{"formula": "Ca3Au7Si4", "sg": "Imm2", "xc": "DFT-r2SCAN", "reflectance (450 nm) [%]": 53, "reflectance (550 nm) [%]": 50, "reflectance (633 nm) [%]": 55, "reflectance (650 nm) [%]": 56}